First-principles data

Calculations on Re1 S8 Ta3 (P-6m2) (+3% biaxial strain in the (0001) plane) with rev-vdW-DF2 yield a N(E) within ~0.4 eV of EF of 0.621 states/eV per atom, an elastic strain energy of 25.63 meV per atom and a ⟨σ∥⟩ (tension positive) of 7.083 GPa.
With r²SCAN, we obtain for Se1 Ti1 Zr1 (P4/nmm) a real part of the dielectric function at 633 nm of 7.8 and an optical dielectric constant (imaginary part, 633 nm) of 19.
With r2SCAN+rVV10, we obtain for La4Bi2SeS (Imma) an average QTAIM atomic volume of La of 24.3 Å3, an average QTAIM atomic volume of Bi of 44.3 Å3, an average QTAIM atomic volume of Se of 33.8 Å3 and an average QTAIM atomic volume of S of 30.9 Å3.
With r2SCAN shifted to the HSE06 gap, we obtain for BaY2MgO5 (Immm) a refractive index for 589 nm light polarised parallel to the a-axis of 1.96, a b-axis refractive index at 589 nm of 1.98 and a refractive index for 589 nm light polarised parallel to the c-axis of 1.98.